First-principles data

Q: What does r2SCAN give for Sn(PO4)(OH) [P-1]?
A: The 3p orbital population per P atom (occupied states) is 1.0, the phosphorus 3p band centre (filled states only, valence band top at zero) is -4.99 eV, the 2p orbital population per O atom (occupied states) is 5.0 and the oxygen 2p band centre (filled states only, valence band top at zero) is -2.82 eV.